Computed values

Task: estimate the r2SCAN+U result for K2NpI2Cl4 in I4/mmm.
Answer: abs(m_spin) on Np (SOC) 2.74 Bohr magnetons

Task: estimate the DFT-r2SCAN result for trigonal HgScPuO6 in P-31c.
Answer: abs(m_spin) on Pu (SOC) 1.06 Bohr magnetons

Task: estimate the r2SCAN+rVV10 result for monoclinic K2CeThSe4 in P2/m.
Answer: abs(m_spin) on Ce (SOC) 1.13 Bohr magnetons

Task: estimate the DFT-r2SCAN result for Ba3SrYb2Re2O12 in Cm.
Answer: abs(m_spin) on Yb (SOC) 0.57 Bohr magnetons, abs(m_spin) on Re (SOC) 0.74 Bohr magnetons and total spin moment (SOC included) 2.08 μB per formula unit

Task: estimate the DFT-r2SCAN result for rhombohedral BiCrS2 in R-3m.
Answer: abs(m_spin) on Cr (SOC) 2.74 Bohr magnetons

Q: What does r2SCAN+U+rVV10 give for trigonal TiVI6 in P-31m?
A: The abs(m_spin) on V (SOC) is 2.51 Bohr magnetons.

Task: estimate the DFT-r2SCAN result for URh5Zn2 in I4/mmm.
Answer: abs(m_spin) on U (SOC) 0.20 Bohr magnetons and total spin moment (SOC included) 0.50 μB per formula unit

Task: estimate the r2SCAN+U+rVV10 result for monoclinic AcMn2I8 in C2/m.
Answer: abs(m_spin) on Mn (SOC) 4.47 Bohr magnetons